Zr3NbTi2Ge4 [Amm2], +1.6% biaxial strain in the (100) plane, other dimensions held | PBEsol+DMFT | electronic specific-heat coefficient γ: 23.07 mJ/(mol K²)
PdAsO₄ [I4₁md], (110) surface plane, 6.9 Å slab | PBEsol+DMFT | electronic specific-heat coefficient γ: 25.644 mJ/(mol K²)
Ni₇Ga [I4/mmm] | PBEsol+DMFT | electronic specific-heat coefficient γ: 79.848 mJ/(mol K²)
Ti₂WMoS₂Se₆ [Pmm2], under biaxial strain of -1% in the (010) plane | PBEsol+DMFT | electronic specific-heat coefficient γ: 14.47 mJ/(mol K²)
PtNi₄ [I4/m], (110) surface plane, 4.0 Å slab | PBEsol+DMFT | electronic specific-heat coefficient γ: 134.55 mJ/(mol K²)
CuAgIrBr₆ [R3], under biaxial strain of -2.4% in the (0001) plane | PBEsol+DMFT | electronic specific-heat coefficient γ: 26.649 mJ/(mol K²)
NbPt [P4/mmm] | PBEsol+DMFT | electronic specific-heat coefficient γ: 3.288 mJ/(mol K²)
GdCo2Ge2 [I4/mmm] | PBEsol+DMFT (remark: not the ground state) | electronic specific-heat coefficient γ: 9.500 mJ/(mol K²)
Co₇Pt₆ [R3̄m] | PBEsol+DMFT | electronic specific-heat coefficient γ: 282.8 mJ/(mol K²)
CrPt₂ [Immm] | PBEsol+DMFT (remark: not the ground state) | electronic specific-heat coefficient γ: 13.458 mJ/(mol K²)
WMo₂CoRu [Fmm2] | PBEsol+DMFT | electronic specific-heat coefficient γ: 15.565 mJ/(mol K²)
BaRh₂GaAs [I4mm], under biaxial strain of -1% in the (100) plane | PBEsol+DMFT | electronic specific-heat coefficient γ: 3.530 mJ/(mol K²)
Co₃Al [Fm3̄m], (110) surface plane, 4.0 Å slab | PBEsol+DMFT | electronic specific-heat coefficient γ: 112.52 mJ/(mol K²)
Ti₂Pd₅Cu [I4/mmm] | PBEsol+DMFT | electronic specific-heat coefficient γ: 38.312 mJ/(mol K²)
RuCuAl₃ [I4mm], (110) surface plane, 4.4 Å slab | PBEsol+DMFT | electronic specific-heat coefficient γ: 7.620 mJ/(mol K²)
Ni5Ag3 [Pmm2] | PBEsol+DMFT | electronic specific-heat coefficient γ: 126.40 mJ/(mol K²)